First-principles data

We ran PET-OMat-S (machine-learned potential) on Cs3MoO8 (I-42m) (remark: without LO-TO splitting) and found that its ω_max(Γ) is 931 cm^-1. We ran DFT-r2SCAN on Mg on Zn's site next to interstitial F in InGaZnO4 (P2/m) (an ordered alloy) (remark: Mg_Zn–F_i can rearrange into a lower defect) and found that its transition level ε(0/-) measured from the VBM is 0.18 eV. We ran optB88-vdW on a V_Se^{0} center (site 3 of 4) in HfSn4S6Se4 (No. 156) (pure-element reservoirs, 45-atom supercell) (remark: doubtful: it includes the strain energy of another functional's geometry) and found that its E_form is 0.92 eV. We ran r2SCAN+rVV10 on a HfTe3(001) (P2_1/m)/NdBO3(011) (Pnma) stack and found that its smallest cross-interface atomic separation is 3.27 Å and its interface dipole (ID) is 0.225 eV. We ran DFT-r2SCAN on Sc3VO7 (No. 20) (remark: signs depend on the cell's orientation) and found that its nonlinear optical coefficient d14 is 2.44 pm/V. We ran r2SCAN+U on SrFe4O8 (No. 2) and found that its modulus of rigidity (G) is 44.8 GPa, its tensile modulus is 115 GPa, its Poisson's ratio σ is 0.28, its ρ is 4.05 g/cc, its hydrostatic bulk modulus is 79.7 GPa and its universal anisotropy index A^U is 2.4. We ran r2SCAN+rVV10 with HSE06 band edges on SiH on MoSi2N4 (remark: this method failed a lab check: barrier for holes) and found that its valence band offset (MoSi2N4 relative to SiH) is -0.400 eV. We ran DFT-r2SCAN on CaNiRhAs2 (No. 129) and found that its product of resistivity and electron mean free path along the least favourable axis is 30.9 ×10⁻¹⁶ Ω m². We ran DFT-r2SCAN on Y4IrAg (No. 216) and found that its cell volume per atom is 25.7 Å³/atom. We ran DFT-r2SCAN on CaGaAl2 (Pnma) and found that its cell volume per atom is 21.8 Å³/atom. When BaHg2 (No. 191) is calculated with DFT-r2SCAN, the Ba 5p electron count per atom (filled states) is 6.0, the band center ε_5p − E_F of occupied Ba states is -14.32 eV, the Hg 5d electron count per atom (filled states) is 10 and the band center ε_5d − E_F of occupied Hg states is -7.59 eV. We ran r2SCAN+rVV10 on non-crystalline indium tin zinc oxide (In0.37Sn0.36Zn0.27O1.545) (remark: a learned potential made the glass) and found that its constant-volume specific heat (harmonic approximation, 500 K) is 0.451 J/(g K) and its constant-volume specific heat (harmonic approximation, 600 K) is 0.464 J/(g K). We ran r2SCAN+SOC on conduction electrons in Na2PtH4 (No. 139) and found that its maximum S²σ/τ at 300 K is 3.3 ×10¹⁰ W/(m K² s), its maximum S²σ/τ at 600 K is 9.2 ×10¹⁰ W/(m K² s) and its maximum S²σ/τ at 900 K is 21 ×10¹⁰ W/(m K² s). We ran r2SCAN+U+rVV10 on Ni3SnO5 (No. 5) and found that its magnetic moment per atom is 0.00 Bohr magnetons per atom. We ran DFT-HSE06 on Ag4CuPd3O8 (No. 12) and found that its magnitude of the largest Cu magnetic moment within atomic spheres is 0.47 μB, its magnitude of the largest Pd magnetic moment within atomic spheres is 0.23 μB, its magnitude of the largest O magnetic moment within atomic spheres is 0.16 μB and its magnitude of the largest Ag magnetic moment within atomic spheres is 0.14 μB. When NaTl2UCl6 (No. 12) is calculated with r2SCAN+U, the main component V_zz of the EFG tensor at Na is 0.151 ×10²¹ V/m², the (V_xx − V_yy)/V_zz at the Na site is 0.28, the abs(C_Q) for Na is 0.379 MHz, the highest NQR transition frequency for Na is 0.192 MHz, the main component V_zz of the EFG tensor at Tl is -4.40 ×10²¹ V/m² and the (V_xx − V_yy)/V_zz at the Tl site is 0.36.